CoSnF₈ (C2); r2SCAN+U; cell volume V (Z = 2) 246.4 Å³; volume per atom 12.32 Å³
V-phase Sc₂AlSi₂; r2SCAN+rVV10; volume of the unit cell 172.7 Å³; number of atoms in the cell 10
Rb2NaBiF6 (C2/m); r2SCAN; unit cell volume (Z = 2) 361.0 Å³
Na₂TeCl₂Br₄ (I4/m); LDA; unit-cell volume (18 atoms) 494.5 Å³; volume per atom 27.47 Å³